Computed values

## In0.5Sc0.5TaO4 (space group P2/c), random alloy
HSE06 results
bandgap calculated with spin–orbit coupling (SOC): 5.50 eV
calculated E<sub>g</sub> (direct): 5.76 eV
calculated E<sub>g</sub> bowing factor: 0.78 eV

## Fe1 Ru2 Ta3 (space group Cmmm, no. 65)
r²SCAN results
bandgap calculated with spin–orbit coupling (SOC): 0.00 eV